Calculated properties

r²SCAN gives CrNdS$_{3}$ (Pnma, #62) a net moment without 4f moments of 0.00 μB per formula unit.
r²SCAN predicts that MnNdAsO (P4/nmm, #129) has a net moment without 4f moments of 0.00 μB per formula unit.
r2SCAN+rVV10 predicts that Rb2Sm2US6 (C2/m) has a net moment without 4f moments of 0.00 μB per formula unit.
r²SCAN predicts that CsCl-type ZnTb has a net moment without 4f moments of 0.26 μB per formula unit, a magnetisation without 4f moments of 0.068 T and a spin polarisation at Fermi level percent without 4f moments of 11.
r²SCAN predicts that Sm$_{3}$Cu$_{2}$CmO$_{8}$ (P4mm, #99) has a net moment without 4f moments of 0.00 μB per formula unit.
r²SCAN gives Tb2Cr2C3 (C2/m) a net moment without 4f moments of 0.00 μB per formula unit.
r²SCAN predicts that LiPr2RuO6 (P21/c) has a net moment without 4f moments of 0.00 μB per formula unit.
r²SCAN gives DyCr6Ge6 (Amm2) a net moment without 4f moments of 0.00 μB per formula unit.
r²SCAN gives Au$_{2}$Er$_{7}$Te$_{2}$ (C2/m, #12) a net moment without 4f moments of 1 μB per formula unit, a magnetisation without 4f moments of 0.039 T and a spin polarisation at Fermi level percent without 4f moments of 9.
r²SCAN predicts that RuHoBa$_{2}$O$_{6}$ (Fm-3m, #225) has a net moment without 4f moments of 0.00 μB per formula unit.
r2SCAN+U gives NpNiTbO$_{6}$ (P-31c, #163) a net moment without 4f moments of 0.00 μB per formula unit.
r²SCAN gives Sn$_{7}$Mn$_{4}$Tm$_{4}$ (I4/mmm, #139) a net moment without 4f moments of 0.00 μB per formula unit.